Compound	Symmetry	System	Functional	Hole mass in HSE06, in the lightest direction [mₑ]	Hole mass in HSE06, in the heaviest direction [mₑ]	Assured density-of-states mass of the holes in HSE06 [mₑ]	Complexity factor of the holes in HSE06	Assured complexity factor of the holes in HSE06	Least vertical distance from the holes' band to the next, near its edge, in HSE06 [eV]
monoclinic ZrBe4N4	C2/c	carriers: holes	DFT-HSE06	0.50	25.09	2.03	2.1	2.1	0.23